Formula	Symmetry	Theory	Result
Ca2La4Pd3Pt3	I4/mmm	HISS	unit cell volume 575.5 Å³; number of formula units Z 2
SnS	Pnma	HSE06+D3	unit cell volume 183.2 Å³; number of formula units Z 4; volume per atom 22.90 Å³
cubic InP	F-43m	PBEsol+D3	cell volume (8 atoms) 202.1 Å³
ilmenite MgTiO3	-	r2SCAN	unit cell volume (hexagonal axes, 30 atoms) 306.8 Å³
Ir2B3	P63/mmc	PET-OMAD-S (machine-learned potential)	unit-cell volume 99.29 Å³; number of formula units Z 2; volume per atom 9.929 Å³
ZnAlNO	Pca21	r2SCAN+D3(BJ)-ATM	cell volume V (Z = 4) 175.0 Å³; volume per atom 10.94 Å³
TaNb4	I4/mmm	PET-OMAD-S (machine-learned potential)	volume of the conventional unit cell (10 atoms) 175.6 Å³
C14 TiCr2	P63/mmc	optB86b-vdW	conventional cell volume 157.9 Å³; number of atoms in the cell 12
Ir4P4Te3S	R3	PET-OMat-S (machine-learned potential)	unit cell volume (hexagonal axes) 648.6 Å³; number of formula units Z 3
MgZn2S3	Cmc21	PBEsol	cell volume 486.6 Å³; number of atoms in the cell 24; volume per atom 20.27 Å³
AgAmBr6	C2/m	r2SCAN+rVV10	volume of the conventional unit cell 500.0 Å³; number of atoms in the cell 16
Ac2FeAlO6	P4/mbm	r2SCAN+U	unit-cell volume (20 atoms) 242.2 Å³
NaHgPbSb	F-43m	MACE-MPA-0 (machine-learned potential)	unit-cell volume 463.7 Å³; number of atoms in the cell 16; volume per atom 28.98 Å³
Pb2CaCl6	I4/mmm	r2SCAN	unit cell volume 525.2 Å³; number of atoms in the cell 18
Sr2Cu2CdGe3	Amm2	PET-OMAD-S (machine-learned potential)	volume of the conventional unit cell (Z = 2) 338.9 Å³
Rb3InH6	Fm-3m	WC	cell volume 750.3 Å³; number of formula units Z 4